Computed values

* HoLiSn (P6₃mc): r2SCAN Ho 5d electron count per atom (filled states) 2.0, occupied Ho 5d band center relative to the Fermi level -1.88 eV, Sn 5s electron count per atom (filled states) 1.4, occupied Sn 5s band center relative to the Fermi level -7.31 eV, Sn 5p electron count per atom (filled states) 3.5, occupied Sn 5p band center relative to the Fermi level -1.86 eV
* R-3m YOF(0001) on Fm-3m PbS(111): r²SCAN+rVV10 work of separation per unit area 0.174 J m-2, shortest film–substrate distance 2.94 angstrom, interface dipole potential step ΔV -0.0952 eV
* bismuth antimonate (BiSbO₄) (Pnna): HSE06 theoretical Eg^dir 4.33 eV
* CaH₄Rb₂ (I4/mmm): r2SCAN (remark: without LO-TO splitting) highest phonon wavenumber at q = 0 (without LO–TO splitting) 1162 1/cm
* F₁₀Hg₃Nb₂O₄S (Fdd2): r²SCAN+rVV10 S quadrupolar coupling magnitude 4.16 MHz, highest S NQR frequency 2.09 MHz
* Mg2RhPd9 (P4/mmm): r2SCAN Mg-site Vzz 0.05 ×10²¹ V/m², Mg-site field-gradient asymmetry parameter 0.00, Mg quadrupolar coupling magnitude 0.263 MHz, highest Mg NQR frequency 0.079 MHz, Rh-site Vzz -1.24 ×10²¹ V/m², Rh-site field-gradient asymmetry parameter 0.00
* Sc₃Te₄ (R3m): r²SCAN+rVV10 orbital-resolved DOS at EF for Sc 3d (eV⁻¹ per Sc atom) 0.67, orbital-resolved DOS at EF for Te 5s (eV⁻¹ per Te atom) 0.003, orbital-resolved DOS at EF for Te 5p (eV⁻¹ per Te atom) 0.059
* AsBi₂S₂ (C2/m), electrons as charge carriers: HSE06 with spin–orbit coupling Seebeck coefficient at 600 K and a carrier concentration of 1e+18 cm⁻³ -28 μV K⁻¹, Seebeck coefficient at 600 K and a carrier concentration of 1e+19 cm⁻³ -149 μV K⁻¹, Seebeck coefficient at 600 K and a carrier concentration of 1e+20 cm⁻³ -146 μV K⁻¹, Seebeck coefficient at 600 K and a carrier concentration of 1e+21 cm⁻³ -52 μV K⁻¹
* Fe₅Ni (Cmmm): r2SCAN colour parameter L* 79, CIELAB a* 0.00, b* coordinate in CIELAB colour space 2, CIELAB chroma 2
* Rh₂SnY (I4/mmm): r2SCAN bulk modulus B0 149 GPa
* TiSi₂(021) [Cmcm] deposited on cubic Si(110): r²SCAN+rVV10 shortest film–substrate distance 2.29 angstrom, interface dipole potential step ΔV 0.121 eV
* tricopper germanide (Cu₃Ge) (I4/mmm), (100) slab, film 7.3 angstroms in thickness: LDA density of electronic states g(E) within roughly 0.2 eV on either side of the Fermi level 0.361 states/eV per atom